Q: What does rev-vdW-DF2 give for Li3SnGe2 in Cmcm?
A: The net magnetic moment is 0.00 μB per atom.

Q: What does r2SCAN+rVV10 give for RbNbI6 in C2/c, no. 15?
A: The quadrupole coupling size (Nb) is 7.75 MHz and the highest NQR line (Nb) is 1.19 MHz.

Task: estimate the PBEsol result for Hg3S2Se in R3m, no. 160.
Answer: shear modulus (Hill average) 15.02 GPa, Young's modulus (Hill average) 41.40 GPa, elastic constant C11 78.41 GPa, elastic constant C12 49.39 GPa, elastic constant C13 41.22 GPa and elastic constant C33 89.71 GPa

Q: What does r2SCAN give for Cr2NiB2 in Immm (at 600 K)?
A: The frequency below which heat is carried in 100 nm grains (50%) is 157 cm-1 and the frequency below which heat is carried in 100 nm grains (90%) is 257 cm-1.

Q: What does HSE06 + spin-orbit coupling give for parkerite-type Pd3Bi2Se2?
A: The undoped Seebeck coefficient with scattering by density of states (300 K) is -2 μV/K, the undoped Seebeck coefficient with scattering by density of states (600 K) is -4 μV/K and the undoped Seebeck coefficient with scattering by density of states (900 K) is -6 μV/K.

Task: estimate the r2SCAN result for In2GeTe in I-42d (+1.6% biaxial strain in the (001) plane, other dimensions held).
Answer: lowest optical phonon at the zone centre (negative if imaginary) 43.83 cm⁻¹

Q: What does PET-OMat-S (machine-learned potential) give for a Li(Sn) center in cubic barium stannate in Pm-3m, no. 221 (1/8 substitution)?
A: The substitution energy is 4.49 eV.

Task: estimate the r2SCAN result for AlTiVO6 in P4_2nm, no. 102.
Answer: nearest neighbours (V–O) 1.79 Å, nearest neighbours (Al–O) 1.86 Å and nearest neighbours (Ti–O) 1.88 Å

Task: estimate the r2SCAN+rVV10 result for Ba2MgAs2 in Cmc21.
Answer: gap slope with pressure -22.2 meV/GPa, calculated gap slope with log volume 0.86 eV, calculated least direct gap slope with log volume -2.50 eV and hydrostatic bulk modulus 38.6 GPa

Q: What does r2SCAN+rVV10 give for Cs3Pb2I3Cl4 in Immm, no. 71?
A: The nearest neighbours (Pb–Cl) is 2.76 Å, the nearest neighbours (Pb–I) is 3.14 Å, the nearest neighbours (Cs–Cl) is 3.35 Å and the nearest neighbours (Cs–I) is 3.88 Å.

Q: What does r2SCAN give for NdRe4Si2 in Pnnm, no. 58?
A: The formation energy is -0.49 eV per atom.

Task: estimate the r2SCAN result for the Nb2Zn3Al(01-12) surface in R-3m, no. 166 (outermost layer 2 Zn, subsurface Nb and, on the other side, outermost layer Nb, subsurface ZnAl).
Answer: mean surface energy 2.34 J/m² and mean tensile surface stress averaged over directions 2.1 N/m

Task: estimate the r2SCAN result for Nb4Mn5Al in P4/mmm, no. 123.
Answer: states at the Fermi level per eV per atom of its element (Nb 4d) 0.37, states at the Fermi level per eV per atom of its element (Mn 3d) 0.33 and states at the Fermi level per eV per atom of its element (Al 3p) 0.21

Q: What does CHGNet 0.3.0+D3(BJ) (machine-learned potential) give for CdBr2 in R-3m?
A: The volume is 29.4 Å³ per atom.

Task: estimate the HSEsol result for NaLiSn2Te3 in R3m, no. 160.
Answer: formation energy -0.57 eV per atom

Task: estimate the r2SCAN result for CrMn3 in P-4m2, no. 115.
Answer: states at the Fermi level per eV per atom of its element (Cr 3d) 0.39 and states at the Fermi level per eV per atom of its element (Mn 3d) 0.34